amorphous HfSiO4, Ti on Hf's site, mean over sites, Fermi level at the valence band's top, against ω-Ti and hcp Hf by r²SCAN (remark: the same calculation in HSE06 failed its lab check; a learned potential made the glass) => E_f (q = +1) 1.49 eV, E_f (q = 0) 1.43 eV, E_f (q = -1) 4.74 eV, E_f (q = -2) 9.39 eV
melt-quenched amorphous Ga40O60, I_{O}, site-averaged, E_F at the VBM, chemical potentials from solid I2 and O2 molecules by r²SCAN (remark: the same calculation in HSE06 failed its lab check; a learned potential made the glass) => E_f (q = +1) 3.15 eV, E_f (q = -1) 9.02 eV
melt-quenched amorphous Al18.18O63.64Zr18.18, V_{Al}, site-mean value, electron chemical potential at the VBM, atomic chemical potential from face-centered cubic Al by r²SCAN (remark: the same calculation in HSE06 failed its lab check; a learned potential made the glass) => E_f (q = -1) 11.03 eV, E_f (q = -2) 12.09 eV, E_f (q = -3) 13.19 eV
melt-quenched amorphous O66.67Ti33.33, V_{O}, mean of the individual site values, E_F at the valence band top, Δμ = 0 relative to the O2 molecule by HSE (remark: this method failed its lab check; a learned potential made the glass) => E_f (q = +2) -3.47 eV
amorphous Si4O5N2, interstitial H, mean over sites, Fermi level at the valence band's top, against H2 molecules by HSE (remark: this method failed its lab check in oxides; a learned potential made the glass; HSE06 spreads holes too much in silica; the carrier often lies away from the defect) => E_f (q = 0) 1.13 eV
melt-quenched amorphous O60Y40, H_{O}, site mean, ε_F = ε_VBM, chemical potentials taken from the total energies of the H2 and O2 molecules by r²SCAN (remark: the same calculation in HSE06 failed its lab check; a learned potential made the glass) => E_f (q = +1) 2.12 eV, E_f (q = 0) 5.84 eV, E_f (q = -1) 9.70 eV
ordered ferroelectric Hf0.5Zr0.5O2, neutral V_{O} (on the site with bonds of Hf 2.04, Hf 2.14, Zr 2.17 Å), q = 0 by RPA+ on HSE06's orbitals (remark: this method missed its lab check) => energy of formation taking half the total energy of an isolated O2 molecule as the reference 6.82 eV